Ba8In8O19 (Cm) was studied in r2SCAN, where its heat of formation equals -2.28 eV atom⁻¹.